DFT results

| compound | symmetry | case | theory | result |
|---|---|---|---|---|
| Zr2TiPdN | P4/mmm, no. 123 | - | r2SCAN | Drude plasma frequency 3.96 eV; rms electron group velocity at EF 3.71 ×10⁵ m/s; resistivity–mean free path product (ρλ) 13.0 ×10⁻¹⁶ Ω m²; minimum unscreened plasma frequency 3.91 eV; maximum plasma energy ħω_p 4.05 eV; ρλ product along the best axis 11.3 ×10⁻¹⁶ Ω m² |
| Si64F | P-43m | - | r2SCAN | silicon 3p occupation number per atom 2.8; occupied Si 3p band center relative to the Fermi level -3.37 eV; fluorine 2p occupation number per atom 5.6; occupied F 2p band center relative to the Fermi level -4.61 eV |
| V3MoRu2 | P4/mmm | - | r²SCAN + SOC | spin magnetisation 0.10 T |
| NbPtSi | Pnma, no. 62 | (010) slab, film 3.8 angstroms in thickness | r²SCAN+SOC | vacuum work function 4.5 eV |